Computed values

GaAsSeS3 in P1, #1 (T/K = 600) was studied in r2SCAN+rVV10, where its a-axis phonon thermal conductivity κ_ph equals 1.5 W/m-K, its b-axis lattice thermal conductivity equals 1.5 W/m-K and its c-axis lattice thermal conductivity equals 2.0 W/m-K.